Calculated properties

formula, space group, system, theory, peak τ-scaled power factor σS²/τ at room temperature [×10¹⁰ W/(m K² s)], peak τ-scaled power factor σS²/τ at 600 K [×10¹⁰ W/(m K² s)], peak τ-scaled power factor σS²/τ at 900 K [×10¹⁰ W/(m K² s)]
monoclinic Sr₂PtHfO₆, #12, electrons, HSE06+SOC, 24, 55, 87